First-principles data

Compound  Space group  Theory  Result
W2CoNi  Pmmm  SevenNet-l3i5 (machine-learned potential)  unit-cell volume 52.45 Å³; number of atoms in the cell 4
ordered Ge0.5Si0.5O2  P2, #3  PET-MAD-S 1.6 (machine-learned potential)  unit-cell volume (18 atoms) 237.7 Å³
ordered Hg0.5Zn0.5S0.75Se0.25  R3m, #160  r²SCAN  unit-cell volume (hexagonal axes) 565.0 Å³; number of atoms in the cell 24
FeNiB2  Pmn2_1, #31  PET-MAD-S 1.6 (machine-learned potential)  unit-cell volume (Z = 2) 61.74 Å³; volume per atom 7.718 Å³
potassium metal (K)  Fm-3m, #225  r²SCAN+D4  unit-cell volume (4 atoms) 303.0 Å³
Ir6LiAl5  Cmmm, #65  PET-MAD-S 1.6 (machine-learned potential)  unit-cell volume 317.9 Å³; number of formula units Z 2
Y2Cu2Zn  Immm, #71  GGA-PBEsol  unit-cell volume (10 atoms) 189.5 Å³
InGaO3  P63/mmc  PET-OMat-S (machine-learned potential)  unit-cell volume 120.1 Å³; number of atoms in the cell 10